Simulation summary

BaAl2Te4 [P4/nbm] by DFT-PBEsol → cell volume 475.6 Å³, number of atoms in the cell 14
MgGd3O [Pm-3m] by N12 (remark: not the ground state) → cell volume (Z = 1) 117.3 Å³, volume per atom 23.46 Å³
Cs1 Se3 Si1 [P-1] by PET-OMat-S+D3(BJ) (machine-learned potential) → cell volume V (Z = 2) 316.8 Å³, volume per atom 31.68 Å³
IrCoCu2Al4 [Cmm2] by r2SCAN+SOC → unit cell volume 204.2 Å³, number of atoms in the cell 16